DFT results

Task: estimate the r2SCAN+U, at the ground state's structure result for YAl3O6 (C2/c).
Answer: estimated energy separation from the Ce³⁺ 5d state to the conduction band minimum 0.69 eV

Task: estimate the PBEsol, at the ground state's structure result for KGdI4 (P2/m).
Answer: estimated energy separation from the Ce³⁺ 5d state to the conduction band minimum 0.81 eV

Q: What does r2SCAN+U, at the ground state's structure give for YKCs2H6 (R-3m)?
A: The estimated energy separation from the Ce³⁺ 5d state to the conduction band minimum is 0.94 eV.